First-principles data

Q: What does LDA+SOC give for hexagonal ZrPtGe [P6_3mc, hexagonal] (remark: doubtful: it includes the strain energy of another functional's geometry)?
A: The formation energy is -0.98 eV per atom.

Task: estimate the r2SCAN result for tetragonal ScTaNbO6 [P4_2nm, tetragonal].
Answer: formation energy -3.19 eV per atom

Task: estimate the r2SCAN+rVV10 result for rhombohedral Rb2HgNbBr6 [R-3m, rhombohedral].
Answer: formation energy -1.27 eV per atom

Task: estimate the r2SCAN+rVV10 result for trigonal NaZnInCl6 [P-31c, trigonal].
Answer: formation energy -1.60 eV per atom

Task: estimate the r2SCAN+rVV10 result for inverse perovskite La3InO.
Answer: formation energy -1.63 eV per atom

Q: What does r2SCAN give for monoclinic GaBN2 [P2_1, monoclinic]?
A: The formation energy is -0.97 eV per atom.

Q: What does HSE06 give for trigonal Ga2Al2P3Sb [P3m1, trigonal]?
A: The formation energy is -0.48 eV per atom.

Q: What does LDA give for V3WCo4Ge4 [Pm] (remark: doubtful: it includes the strain energy of another functional's geometry)?
A: The formation energy is -0.28 eV per atom.

Task: estimate the r2SCAN result for monoclinic Rb2HfSi2O7 [P2_1/m, monoclinic].
Answer: formation energy -3.06 eV per atom

Q: What does r2SCAN give for orthorhombic CaCuAs [Pnma, orthorhombic]?
A: The formation energy is -0.86 eV per atom.

Task: estimate the HSE06 result for Ti2RuZn [P4/mmm].
Answer: formation energy -0.56 eV per atom

Task: estimate the BEEF-vdW result for trigonal KPtAu3C6N6 [P312, trigonal] (remark: doubtful: a missing or small moment may come from starting with too little spin, or none).
Answer: formation energy 0.29 eV per atom

Task: estimate the r2SCAN result for monoclinic LaP5 [P2_1/m, monoclinic].
Answer: formation energy -0.69 eV per atom

Q: What does HSE06 give for monoclinic KLuW2O8?
A: The formation energy is -2.56 eV per atom.

Task: estimate the rVV10 result for monoclinic Pb3GeSe4 [C2/m, monoclinic].
Answer: formation energy -0.32 eV per atom

Task: estimate the LDA result for monoclinic CuGaS2 [Cc, monoclinic].
Answer: formation energy -0.70 eV per atom

Task: estimate the rVV10 result for monoclinic SnGe3Se2STe [Pm, monoclinic].
Answer: formation energy -0.26 eV per atom

Task: estimate the AM05 result for tetragonal Hf8Ni [I4/mmm, tetragonal] (remark: doubtful: it includes the strain energy of another functional's geometry).
Answer: formation energy 0.07 eV per atom

Task: estimate the r2SCAN result for YbP [Fm-3m].
Answer: formation energy -1.44 eV per atom

Q: What does r2SCAN+rVV10 give for Ra4CaCl10 [I4/m]?
A: The formation energy is -2.89 eV per atom.

Q: What does PBEsol give for Fr2Rb2Ag4Te3Se [Cm]?
A: The formation energy is -0.60 eV per atom.

Q: What does HSE06 give for monoclinic In3GaP3Sb [Pm, monoclinic]?
A: The formation energy is -0.27 eV per atom.

Q: What does r2SCAN give for tetragonal ScFe4P2 [P4_2/mnm, tetragonal]?
A: The formation energy is -0.61 eV per atom.

Task: estimate the PBEsol result for HfNb2C3 [P-3m1].
Answer: formation energy -0.77 eV per atom

Task: estimate the r2SCAN+rVV10 result for orthorhombic Fr2Ag2ZrSe4 [C222, orthorhombic].
Answer: formation energy -1.14 eV per atom

Task: estimate the r2SCAN result for monoclinic Ra6Hf5TiO18 [C2/m, monoclinic].
Answer: formation energy -3.52 eV per atom

Q: What does r2SCAN give for rhombohedral CuLuTe2 [R-3m, rhombohedral]?
A: The formation energy is -0.80 eV per atom.

Q: What does r2SCAN give for tetragonal Y3MgOs2Ir2 [P4/mmm, tetragonal]?
A: The formation energy is -0.31 eV per atom.

Task: estimate the r2SCAN+rVV10 result for K3CdBr5 [I4/mcm].
Answer: formation energy -1.64 eV per atom

Task: estimate the r2SCAN result for tetragonal Hf4TiPd [P4/mmm, tetragonal].
Answer: formation energy -0.20 eV per atom

Q: What does HSE06 give for orthorhombic Ga6S2OSe6 [Imm2, orthorhombic]?
A: The formation energy is -0.82 eV per atom.

Q: What does rVV10 give for URh2Si2 [I4/mmm]?
A: The formation energy is -0.79 eV per atom.